Calculated properties

We ran DFT-LDA on 2H-SnS₂ and found that its unit cell volume (Z = 1) is 64.93 Å³ and its volume per atom is 21.64 Å³.
When La₂YMg (space group Pmmm) is calculated with GGA-PBEsol, the unit cell volume is 124.9 Å³ and the number of formula units Z is 1.
We ran r²SCAN on Ca₂Au₄Ga₃Bi (space group P-4m2) and found that its unit cell volume is 220.5 Å³, its number of atoms in the cell is 10 and its volume per atom is 22.05 Å³.
We ran r²SCAN on CsTaO₃ (space group Pmma) and found that its unit cell volume (10 atoms) is 194.9 Å³ and its volume per atom is 19.49 Å³.
We ran r²SCAN on Ca₄SiO₂ (space group I4/mmm) and found that its unit cell volume is 555.5 Å³ and its number of atoms in the cell is 28.
When C₁₀H₆Cd₂O₁₀ (space group C2/c) is calculated with r2SCAN+rVV10, the unit cell volume is 1113 Å³ and the number of atoms in the cell is 112.
We ran CHGNet 0.3.0 (machine-learned potential) on ordered ZnSe₀.₅Te₀.₅ (space group R3m) and found that its unit cell volume (hexagonal axes) is 319.4 Å³ and its number of atoms in the cell is 12.
When Ti₂MoIn (space group F-43m) is calculated with r²SCAN, the unit cell volume (16 atoms) is 282.6 Å³.
We ran r2SCAN+U on La₄MgMo₂O₁₂ (space group P-1) and found that its unit cell volume is 259.2 Å³ and its number of formula units Z is 1.
When Ni₂Pd₃Be₃ (space group P4/mmm) is calculated with r²SCAN, the unit cell volume is 87.04 Å³, the number of atoms in the cell is 8 and the volume per atom is 10.88 Å³.
When SnCl3F3Si (space group C2/m) is calculated with r2SCAN+rVV10, the unit cell volume is 731.5 Å³ and the number of atoms in the cell is 32.
We ran DFT-LDA on cubic VC and found that its unit cell volume is 68.87 Å³ and its number of atoms in the cell is 8.
We ran r²SCAN on La3AlI3 (space group Pm-3m) and found that its unit cell volume (7 atoms) is 266.8 Å³ and its volume per atom is 38.12 Å³.
We ran MACE-MPA-0 (machine-learned potential) on PbSiGeC (space group I2₁2₁2₁) and found that its unit cell volume is 307.9 Å³ and its number of formula units Z is 4.
When Ho₅PdSb₂ (space group Pnma) is calculated with r2SCAN+rVV10, the unit cell volume is 836.5 Å³ and the number of atoms in the cell is 32.
When MoW₂NbC₄ (space group Pmm2) is calculated with WC, the unit cell volume is 84.84 Å³ and the number of formula units Z is 1.
When Mg(OH)₂·H₂O (space group P2₁) is calculated with r2SCAN+rVV10, the unit cell volume (16 atoms) is 116.8 Å³.
When Rb₂NaRhCl₆ (space group P-3m1) is calculated with HSE, the unit cell volume (Z = 1) is 295.1 Å³ and the volume per atom is 29.51 Å³.
When Hf₃Nb₃B₄ (space group Amm2) is calculated with HSE, the unit cell volume (20 atoms) is 270.5 Å³.
When Pd₇Al₁₂ (space group Cm) is calculated with r²SCAN, the unit cell volume (Z = 2) is 624.0 Å³.
We ran MACE-MPA-0 (machine-learned potential) on Cs2SnBr4Cl2 (space group I4/mmm) and found that its unit cell volume is 686.5 Å³ and its number of atoms in the cell is 18.
When CdAuSb (space group P4/nmm) is calculated with r2SCAN+rVV10, the unit cell volume (6 atoms) is 148.7 Å³ and the volume per atom is 24.78 Å³.
We ran SevenNet-0 (machine-learned potential) on ordered Hf₀.₅Ti₀.₅IrNi₂Ge₂ (space group I4mm) and found that its unit cell volume (24 atoms) is 339.5 Å³.
When KGeP (space group P3m1) is calculated with vdW-DF3-opt1, the unit cell volume is 74.23 Å³ and the number of atoms in the cell is 3.
When TaNi2Te3 (space group P21/m) is calculated with r2SCAN+rVV10, the unit cell volume is 273.4 Å³ and the number of atoms in the cell is 12.
When Cr₂Te₃ (space group R-3) is calculated with GGA-PBEsol, the unit cell volume (hexagonal axes, 30 atoms) is 710.8 Å³ and the volume per atom is 23.69 Å³.
We ran r²SCAN on YInW₂N₆ (space group Pmmm) and found that its unit cell volume (Z = 1) is 148.4 Å³.
When ordered Mg₀.₅Zn₀.₅O (space group P3m1) is calculated with rigid-ion Morse (force field), the unit cell volume is 47.37 Å³, the number of atoms in the cell is 4 and the volume per atom is 11.84 Å³.
We ran r²SCAN on Na₂SrGeS₄ (space group R3c) and found that its unit cell volume (hexagonal axes, 144 atoms) is 3361 Å³ and its volume per atom is 23.34 Å³.
We ran GFN1-xTB (tight binding) on TaW₇ (space group P4/mmm) and found that its unit cell volume is 132.8 Å³ and its number of atoms in the cell is 8.
We ran r2SCAN+rVV10 on Ag₂CdPbSe₂Te₂ (space group Fmm2) and found that its unit cell volume is 995.6 Å³, its number of atoms in the cell is 32 and its volume per atom is 31.11 Å³.
We ran GFN1-xTB (tight binding) on InGa₂AlP₄ (space group Aem2) and found that its unit cell volume is 730.7 Å³, its number of formula units Z is 4 and its volume per atom is 22.83 Å³.